PBEsol+DMFT gives Ni₅Pt₄ (space group No. 139) a Sommerfeld coefficient γ of 73.224 mJ/(mol K²).
r2SCAN meta-GGA gives KRhPaS₃ (space group No. 63) an energy above the ground-state hull of 0.0 meV atom⁻¹, an energy of cohesion of 5.11 eV/atom, a D(EF) of 0.16 per eV per atom, a bare linear specific-heat coefficient γb of 2.28 mJ/(mol K²), a ρ_calc of 5.61 g cm⁻³ and a formation energy per atom including spin-orbit coupling of -1.527 eV/atom.
r2SCAN+rVV10, harmonic, at constant volume gives ZB InAs a Cv (r2SCAN, harmonic, T = 298 K) of 47.4 J/(mol K). As measured, InAs (F-43m) has a heat capacity of 47.78 J/(mol K) (cubic).
r2SCAN meta-GGA gives Pd₆ZnIn₃ (space group No. 11) an energy above the ground-state hull of 46 meV atom⁻¹, an energy of cohesion of 3.86 eV/atom, a D(EF) of 0.33 per eV per atom, a bare linear specific-heat coefficient γb of 7.8 mJ/(mol K²) and a ρ_calc of 10.74 g cm⁻³.
r2SCAN meta-GGA predicts that Ba₃ZnB₅O₁₀(PO₄) (space group No. 31) has a CV at 50 K of 77 J/(mol K), a CV at 100 K of 168 J/(mol K), a CV at 200 K of 286 J/(mol K), a CV at 298 K of 367 J/(mol K), a CV at 600 K of 502 J/(mol K) and a CV at 1000 K of 557 J/(mol K).
r2SCAN meta-GGA gives Ba₃Sn₅ (space group No. 43) an energy above the ground-state hull of 56 meV atom⁻¹, an energy of cohesion of 3.48 eV/atom, a D(EF) of 0.31 per eV per atom, a bare linear specific-heat coefficient γb of 5.84 mJ/(mol K²), a ρ_calc of 5.50 g cm⁻³ and a formation energy per atom including spin-orbit coupling of -0.682 eV/atom.
PBEsol+DMFT gives MgRh2PdB (space group P4/mmm) a Sommerfeld coefficient γ of 12.400 mJ/(mol K²).
r2SCAN+rVV10 gives AgZn₂InTe₄ (space group No. 121) a CV at 50 K of 94.4 J/(mol K), a CV at 100 K of 155.2 J/(mol K), a CV at 200 K of 186.4 J/(mol K), a CV at 298 K of 193.6 J/(mol K), a CV at 600 K of 197.6 J/(mol K) and a CV at 1000 K of 199.2 J/(mol K).
r2SCAN meta-GGA gives Ba₂IrO₆ (space group No. 225) an energy above the ground-state hull of 93 meV atom⁻¹, an energy of cohesion of 4.88 eV/atom, a D(EF) of 0.47 per eV per atom, a bare linear specific-heat coefficient γb of 9.90 mJ/(mol K²), a ρ_calc of 6.84 g cm⁻³ and a formation energy per atom including spin-orbit coupling of -1.757 eV/atom.
r2SCAN meta-GGA predicts that Zr₃Cu₄Sn₆ (space group No. 139) has an energy above the ground-state hull of 78 meV atom⁻¹, an energy of cohesion of 4.24 eV/atom, a D(EF) of 0.26 per eV per atom, a bare linear specific-heat coefficient γb of 8.1 mJ/(mol K²), a ρ_calc of 8.09 g cm⁻³ and a formation energy per atom including spin-orbit coupling of -0.228 eV/atom.
r2SCAN meta-GGA gives Y₇Co₂Bi₂ (space group No. 44) an energy above the ground-state hull of 96 meV atom⁻¹, an energy of cohesion of 4.29 eV/atom, a D(EF) of 0.62 per eV per atom, a bare linear specific-heat coefficient γb of 16.2 mJ/(mol K²), a ρ_calc of 6.34 g cm⁻³ and a formation energy per atom including spin-orbit coupling of -0.382 eV/atom.
PBEsol+DMFT gives the (010) surface of La2Cu2O5 (space group Pbam) (10.4 Å film) a Sommerfeld coefficient γ of 13.779 mJ/(mol K²).
PBEsol+DMFT predicts that RbTiSe₂ (space group No. 15) has a Sommerfeld coefficient γ of 25.624 mJ/(mol K²).
r2SCAN meta-GGA gives LaSc₂Ir₉ (space group No. 166) an energy above the ground-state hull of 66 meV atom⁻¹, an energy of cohesion of 6.92 eV/atom, a D(EF) of 1.12 per eV per atom, a bare linear specific-heat coefficient γb of 31.6 mJ/(mol K²), a ρ_calc of 15.8 g cm⁻³ and a formation energy per atom including spin-orbit coupling of -0.599 eV/atom.
r2SCAN+U gives Ca₂TaWO₆ (space group No. 146) a CV at 50 K of 34 J/(mol K), a CV at 100 K of 91 J/(mol K), a CV at 200 K of 163 J/(mol K), a CV at 298 K of 198 J/(mol K), a CV at 600 K of 233 J/(mol K) and a CV at 1000 K of 243 J/(mol K).
r2SCAN meta-GGA predicts that Ti₂RuGe₂ (space group No. 127) has an energy above the ground-state hull of 83 meV atom⁻¹, an energy of cohesion of 5.31 eV/atom, a D(EF) of 0.45 per eV per atom, a bare linear specific-heat coefficient γb of 5.30 mJ/(mol K²) and a ρ_calc of 7.38 g cm⁻³.